DFT results

tetragonal Ag2AlBS4 [I-4] by r²SCAN → energy above hull 28 meV/atom, cohesive energy 4.03 eV/atom, density 4.25 g/cm³
Th2O(AsO3)(AsO4) [Cm] by r²SCAN → energy above hull 58 meV/atom, cohesive energy 6.06 eV/atom, density 6.70 g/cm³, formation energy with spin-orbit coupling -2.697 eV/atom